Computed values

Conduction electrons in monoclinic Ag2SeO3 (space group P2_1/c, #14) was studied in r2SCAN with spin–orbit coupling, where its Seebeck coefficient (1e+18 cm⁻³ doping, 900 K) equals -630 μV/K, its Seebeck coefficient (1e+19 cm⁻³ doping, 900 K) equals -432 μV/K, its Seebeck coefficient (1e+20 cm⁻³ doping, 900 K) equals -240 μV/K and its Seebeck coefficient (1e+21 cm⁻³ doping, 900 K) equals -76 μV/K.
Within HSE06 with spin–orbit coupling, hole carriers in orthorhombic MgCdTeSe (space group I2_12_12_1, #24) is found to have a Seebeck coefficient (1e+18 cm⁻³ doping, 900 K) of 691 μV/K, a Seebeck coefficient (1e+19 cm⁻³ doping, 900 K) of 494 μV/K, a Seebeck coefficient (1e+20 cm⁻³ doping, 900 K) of 305 μV/K and a Seebeck coefficient (1e+21 cm⁻³ doping, 900 K) of 147 μV/K.
Conduction electrons in orthorhombic BaYCuSe3 (space group Cmcm, #63) was studied in r2SCAN with spin–orbit coupling, where its Seebeck coefficient (1e+18 cm⁻³ doping, 900 K) equals -576 μV/K, its Seebeck coefficient (1e+19 cm⁻³ doping, 900 K) equals -381 μV/K, its Seebeck coefficient (1e+20 cm⁻³ doping, 900 K) equals -193 μV/K and its Seebeck coefficient (1e+21 cm⁻³ doping, 900 K) equals -60 μV/K.
Within HSE06 with spin–orbit coupling, hole carriers in tetragonal Hf2Ni2AlSb (space group I-42d, #122) is found to have a Seebeck coefficient (1e+18 cm⁻³ doping, 900 K) of -209 μV/K, a Seebeck coefficient (1e+19 cm⁻³ doping, 900 K) of 69 μV/K, a Seebeck coefficient (1e+20 cm⁻³ doping, 900 K) of 365 μV/K and a Seebeck coefficient (1e+21 cm⁻³ doping, 900 K) of 188 μV/K.